In3GaSnSb2Te (space group Cm) was studied in r2SCAN+rVV10, where its bulk modulus K equals 44 GPa.
Within r2SCAN meta-GGA, tetragonal Sn₂Mg₂La (space group I4/mmm, No. 139) is found to have a bulk modulus K of 54 GPa.
Within r2SCAN+rVV10, orthorhombic Si₂Se (space group Cmcm, No. 63) is found to have a bulk modulus K of 40 GPa.
ZrNi2Zn3 (space group P6/mmm) was studied in r2SCAN meta-GGA, where its bulk modulus K equals 148 GPa.
Within r2SCAN+rVV10, orthorhombic MgBa₂S₃ (space group Pnma, No. 62) is found to have a bulk modulus K of 48 GPa.
Ni2FeSbO6 (space group R3) was studied in r2SCAN+U, where its bulk modulus K equals 195 GPa.
CaB2S4 (space group R-3) was studied in r2SCAN meta-GGA, where its bulk modulus K equals 31 GPa.
Within r2SCAN meta-GGA, rhombohedral Cu₁₅Ni₂Sr₂ (space group R-3m, No. 166) is found to have a bulk modulus K of 107 GPa.
Within r2SCAN meta-GGA, cubic LaSr₃Ge₄O₁₂ (space group Im-3m, No. 229) is found to have a bulk modulus K of 186 GPa.
tetragonal Ir₄KO₈ (space group I4/m, No. 87) was studied in r2SCAN meta-GGA, where its bulk modulus K equals 150 GPa.
Within r2SCAN+rVV10, monoclinic C₁₀H₁₂Cu₂N₁₀O₂ (space group P2₁/c, No. 14) is found to have a bulk modulus K of 18 GPa.
monoclinic Nb₂TiC₃ (space group C2/m, No. 12) was studied in r2SCAN meta-GGA, where its bulk modulus K equals 296 GPa.
rhombohedral In₄BP₅ (space group R3m, No. 160) was studied in PET-OMAD-S (machine-learned potential), where its bulk modulus K equals 71 GPa.
tetragonal MgAg₂O₄ (space group I4₁/amd, No. 141) was studied in r2SCAN meta-GGA, where its bulk modulus K equals 76 GPa.
Within r2SCAN+rVV10, BaMo3Te3 (space group P63/m) is found to have a bulk modulus K of 56 GPa.
monoclinic C₁₂H₁₂CaN₂O₈ (space group P2₁/c, No. 14) was studied in r2SCAN+rVV10, where its bulk modulus K equals 22 GPa.
Within r2SCAN meta-GGA, CrB-type YbSi is found to have a bulk modulus K of 68 GPa.
Ba2FeAgO6 (space group Fm-3m) was studied in r2SCAN meta-GGA (remark: not the ground state), where its bulk modulus K equals 121 GPa.
monoclinic Mg₂V₂O₇ (magnesium pyrovanadate) (space group C2/c, No. 15) was studied in r2SCAN meta-GGA, where its bulk modulus K equals 59 GPa.
MgCu2GeSe4 (space group I-42m) was studied in PET-MAD-S 1.6 (machine-learned potential), where its bulk modulus K equals 59 GPa.
Within r2SCAN meta-GGA, rhombohedral Pd₉Ca₂Sr (space group R-3m, No. 166) is found to have a bulk modulus K of 113 GPa.
Within r2SCAN+rVV10, tetragonal ordered ZnTe₀.₅Se₀.₅ (space group I-42d, No. 122) is found to have a bulk modulus K of 59 GPa.
cubic GaCoMnTi (space group F-43m, No. 216) was studied in r2SCAN meta-GGA, where its bulk modulus K equals 131 GPa.
Within r2SCAN meta-GGA, triclinic Ti₃ZrCa₄Ge₄O₂₀ (space group P-1, No. 2) is found to have a bulk modulus K of 116 GPa.